First-principles data

DD-RSH-CAM predicts that O_i in CsAgO in #139 (remark: further charges may be stable) has a (0/-1) acceptor level above the valence band of 2.36 eV and a (0/-1) acceptor level below the conduction band of 1.94 eV.

r2SCAN with HSE06 band edges predicts that C_N in CaMg2N2 in #164 has a (+2/+1) double donor level above the valence band of 0.17 eV, a (+2/+1) double donor level below the conduction band of 3.08 eV, a (+1/0) donor level above the valence band of 0.69 eV, a (+1/0) donor level below the conduction band of 2.56 eV, a (0/-1) acceptor level above the valence band of 1.45 eV and a (0/-1) acceptor level below the conduction band of 1.80 eV.

DFT-HSE06 predicts that H_i in chalcopyrite InAlAs2 has a (+1/-1) transition level above the valence band of 1.06 eV and a (+1/-1) transition level below the conduction band of 0.58 eV.

r2SCAN+rVV10 with HSE06 band edges gives I_Te in Cs2Te2 in #55 a (+1/0) donor level above the valence band of 0.58 eV, a (+1/0) donor level below the conduction band of 1.25 eV, a (0/-1) acceptor level above the valence band of 0.90 eV and a (0/-1) acceptor level below the conduction band of 0.93 eV.

DFT-HSE06 gives Y_i in 2H-YCuO2 in #194 a (+3/+2) triple donor level above the valence band of 1.73 eV, a (+3/+2) triple donor level below the conduction band of 2.21 eV, a (+2/+1) double donor level above the valence band of 2.18 eV, a (+2/+1) double donor level below the conduction band of 1.77 eV, a (+1/0) donor level above the valence band of 2.51 eV and a (+1/0) donor level below the conduction band of 1.44 eV.

DFT-r2SCAN predicts that a C_Al-C_Al pair in alpha-Al2O3 has a (+4/+3) transition level above the valence band of -0.60 eV and a (+3/+2) triple donor level above the valence band of -0.33 eV.

r2SCAN+rVV10 with HSE06 band edges gives Se_P in CuP10 in #2 (site 2i at 0.25 0.91 0.55) a (+1/0) donor level above the valence band of 1.22 eV, a (+1/0) donor level below the conduction band of 0.45 eV, a (0/-1) acceptor level above the valence band of 1.46 eV and a (0/-1) acceptor level below the conduction band of 0.21 eV.

DD-RSH-CAM predicts that O vacancy in Ca2Al2Hf2O9 in Pbcn (site 8d at 0.01 0.23 0.93) (remark: further charges may be stable) has a (+2/0) transition level above the valence band of 5.15 eV, a (+2/0) transition level below the conduction band of 3.34 eV, a (0/-1) acceptor level above the valence band of 7.50 eV, a (0/-1) acceptor level below the conduction band of 1.00 eV, a (-1/-2) double acceptor level above the valence band of 7.53 eV and a (-1/-2) double acceptor level below the conduction band of 0.97 eV.